| Compound | Symmetry | Case | Functional | Remark | Result |
|---|---|---|---|---|---|
| VKS₂O₈ | C2/m | neutral vanadium interstitial, 36-atom cell, from the pure elements | DFT-HSE06 | doubtful: it includes the strain energy of another functional's geometry | formation energy 0.08 eV |
| PdAsO₄ | Cm | - | DFT-HSE06 | - | calculated band gap 1.23 eV |
| BF₂ | P2₁/c | at 4 GPa | rVV10 | - | wavenumber of the lowest-lying optical phonon at the Brillouin zone centre (negative if imaginary) 26.60 cm-1 |
| Ag2ZnSnTeSe3 | Cm | - | r2SCAN+rVV10 | - | E_f -0.34 eV/atom |
| RbOH·H₂O | Cmc2₁ | free holes | r2SCAN + spin-orbit coupling | The holes are so heavy that they may hop rather than move in bands, which the calculation assumes | S (300 K, doping 1e+18 cm⁻³) 862 uV/K; S (300 K, doping 1e+19 cm⁻³) 664 uV/K; S (300 K, doping 1e+20 cm⁻³) 465 uV/K; S (300 K, doping 1e+21 cm⁻³) 267 uV/K |
| FeMn₂Ge₅ | P4̄n2 | at 300 K | DFT-r2SCAN | metallic, and in good metals electrons carry most of the heat; the lattice part leaves out scattering by electrons, so may be too high | phonon thermal conductivity (κph) 2.0 W m⁻¹ K⁻¹; lattice thermal conductivity κ_pure of isotopically pure material 2.0 W m⁻¹ K⁻¹; lattice thermal conductivity κL for 100 nm grains 1.6 W m⁻¹ K⁻¹; lattice heat diffusivity 0.74 mm²/s; heat capacity at constant volume (Cv) 2.67 MJ/(m³ K); heat-capacity-weighted anharmonic linewidth-to-frequency ratio in percent 2.2 |
| MnY₃O | P4/mbm | - | PET-OMat-S (machine-learned potential) | - | V/N 22.2 Å³ per atom |
| ZnCdO₂ | Cm | - | r2SCAN shifted to the HSE06 gap | - | calculated excess of the optical onset over the energy gap 0.27 eV; direct-transition absorption onset at α = 10 × 10⁴ cm⁻¹ 2.36 eV; coefficient of direct absorption for 589 nm light 8.0 per μm; theoretical maximum power conversion efficiency of a 0.5 μm thick solar cell from direct absorption 24.7 % |
| CuLa₂O₄ | Cmce | neutral copper vacancy, Cu-rich | DFT-r2SCAN | - | formation energy before relaxation 2.41 eV; ΔM_tot 1 μ_B |
| Pt₂Ni₁₄Si₁₆Cl | P1 | no spin | DFT-r2SCAN | - | E_f -0.34 eV/atom |
| Sc₂Zn₂O₅ | R3m | - | DFT-r2SCAN | signs depend on the cell's orientation | Pockels coefficient r22 1.30 pm/V; Pockels coefficient r33 0.48 pm/V; Pockels coefficient r51 -0.14 pm/V; Pockels coefficient r13 -0.12 pm/V |
| Ac₂NdK₃Se₆ | C2/m | - | r2SCAN+rVV10 | - | hole effective mass at 23° from [101] 1.1 mₑ; hole effective mass along b 1.2 mₑ; hole effective mass at 18° from [101̄] 2.9 mₑ |
| AlNi₃LiO₅ | Cm | - | DFT-HSE06 | - | largest atomic magnetic moment 1.68 μ_B; μ_0M_s 0.00 T; energy of the lowest non-ferromagnetic order relative to the ferromagnetic state -76 meV per magnetic atom |
| Ca2H3Cl | P-3m1 | - | DFT-r2SCAN | - | V/N 14.0 Å³ per atom |
| Y₂SrBa₃Sb₂O₁₂ | R3 | - | DFT-r2SCAN | - | elastic stiffness C15 8.2 GPa |
| Sc5Mg2Cu2Ag | P4/mbm | - | DFT-r2SCAN | - | occupation n_3d per Sc atom 2.0; DOS-weighted average of E − EF over occupied Sc 3d states -1.46 eV; occupation n_3d per Cu atom 9.6; DOS-weighted average of E − EF over occupied Cu 3d states -3.83 eV; occupation n_4d per Ag atom 9.7; DOS-weighted average of E − EF over occupied Ag 4d states -5.55 eV |